With RPBE, we obtain for intermetallic InSn3 (I4/mmm) (remark: doubtful: it includes the strain energy of another functional's geometry) a mixing energy relative to In and Sn in the I4/mmm structure of 0.227 meV/atom.